DFT results

| formula | space group | case | theory | result |
|---|---|---|---|---|
| Cu2MnSiSe4 | I-42m, no. 121 | with the lattice vectors of Cu2CdSiSe4 | DFT-PBEsol | lowest zone-center optical phonon frequency (negative if imaginary) 56.50 cm^-1 |
| ordered Mg0.75Zn0.25O | Pm-3m, no. 221 | (001)-plane biaxial strain: +1% | DFT-PBEsol | lowest zone-center optical phonon frequency (negative if imaginary) 174.0 cm^-1; average lattice thermal conductivity at 300 K 18.65 W/mK; phonon thermal conductivity perpendicular to the c-axis at 300 K 17.87 W/mK; c-axis lattice thermal conductivity at 300 K 20.21 W/mK; orientation-averaged phonon thermal conductivity at 300 K for isotopically pure material 19.26 W/mK |